Within MACE-MPA-0 (machine-learned potential), CsLaHf2O6 (cesium lanthanum hafnium oxide) (space group P4/mmm) is found to have a volume of the conventional unit cell of 144.9 Å³ and a number of formula units Z of 1.

Within r²SCAN, Fe4Ru4AlSi7 (space group P-43m) is found to have a volume of the unit cell of 183.0 Å³ and a number of formula units Z of 1.

BaCaIr2Ge6 (barium calcium iridium germanide) (space group Amm2) was studied in r2SCAN+SOC, where its volume of the unit cell equals 407.9 Å³, its number of formula units Z equals 2 and its volume per atom equals 20.39 Å³.

L12 Ni3Pt (space group Pm-3m) was studied in MEAM (force field), where its cell volume (4 atoms) equals 47.83 Å³.

Within GFN1-xTB (tight binding), Ge3Sn4Si (space group Cm) is found to have a cell volume V of 448.4 Å³ and a number of formula units Z of 2.

Within RPBE, rock-salt MgS (space group Fm-3m) is found to have a conventional cell volume of 146.6 Å³ and a number of formula units Z of 4.

Within GGA-PBE, LaLuAl2O6 (lanthanum lutetium aluminum oxide) (space group I-42m) is found to have a volume of the unit cell (20 atoms) of 213.3 Å³.

CdSn3Zn2O6 (space group Cmm2) was studied in r2SCAN+D3(BJ), where its volume of the conventional unit cell (24 atoms) equals 405.8 Å³ and its volume per atom equals 16.91 Å³.

the Ni-Cu compound Ni4Cu5 (space group I4/mmm) was studied in r²SCAN, where its cell volume V (18 atoms) equals 197.6 Å³.

Within r²SCAN, NiCo3Ti2Si3Ge (space group P1) is found to have a volume of the unit cell (10 atoms) of 128.6 Å³.

Within MACE-MPA-0 (machine-learned potential), Hf2GaP (space group P63/mmc) is found to have a unit cell volume of 153.7 Å³, a number of formula units Z of 2 and a volume per atom of 19.21 Å³.

Within vdW-DF-C09, pyrite-type RuO2 is found to have a volume of the conventional unit cell of 112.8 Å³ and a number of formula units Z of 4.